Calculated properties

[r2SCAN] LuRu2Si2 in I4/mmm: shear modulus = 84.1 GPa, Young's modulus of elasticity = 217 GPa, lateral contraction ratio ν = 0.29, theoretical density = 8.93 g/cm3, B = 170 GPa, universal elastic anisotropy (AU) = 0.24
[r2SCAN] UNi4In in F-43m: density of states at the Fermi energy including spin-orbit interaction = 1.13 per eV per atom
[r2SCAN] (001) Y2FeAl4Ge2 surface in I4/mmm, Y termination above Ge: site-projected magnetic moment of the outermost Fe atoms = 0.74 μ_B
[r2SCAN] scheelite-type NaLaMo2O8 in I-4: atomic volume = 13.8 A^3/atom